According to r²SCAN, rhombohedral Mg-Ir-Zn compound Mg3IrZn8 in R3m, no. 160 (remark: metallic, and in good metals electrons carry most of the heat) has a B/G of 1.64, a speed of longitudinal sound waves of 4.96 km/s, a v_t of 2.87 km/s, a v_m of 3.19 km/s, a Debye characteristic temperature of 385 K and a κ_L,min of 0.98 W m⁻¹ K⁻¹. At the r²SCAN level, tetragonal SrRuSi (strontium ruthenium silicide) in P4/nmm, no. 129 (remark: metallic, and in good metals electrons carry most of the heat) shows a B/G of 1.14, a speed of longitudinal sound waves of 3.89 km/s, a v_t of 2.47 km/s, a v_m of 2.72 km/s, a Debye characteristic temperature of 275 K and a κ_L,min of 0.57 W m⁻¹ K⁻¹.